Computed values

Q: What does r²SCAN give for Ge1 Si7 Ti8 (P-1)?
A: The unit cell volume is 476.2 Å³, the number of formula units Z is 2 and the volume per atom is 14.88 Å³.